According to PBEsol, Ti6Al3CN2 in C2/m has a density of states within about 0.4 eV of the Fermi energy of 0.481 states/eV per atom, a Hill-averaged shear modulus GH of 100.8 GPa, a modulus of elasticity (Hill average) of 247.8 GPa, a νH of 0.229, a polycrystalline longitudinal sound velocity of 8.182 km s⁻¹ and a transverse acoustic velocity vT in polycrystalline form of 4.851 km s⁻¹.

According to HSE12s, Si-site Rh (RhSi) in CsCl-type RuSi (1 out of 16) has a density of states within about 0.4 eV of the Fermi energy of 0.143 states/eV per atom.

At the HSE06 level, Ca1 Ir1 Pt1 Si2 in P4/nmm shows a density of states within about 0.4 eV of the Fermi energy of 0.291 states/eV per atom.

At the PBEsol level, Au4 Bi1 Pd4 in C2/m shows a density of states within about 0.4 eV of the Fermi energy of 0.394 states/eV per atom.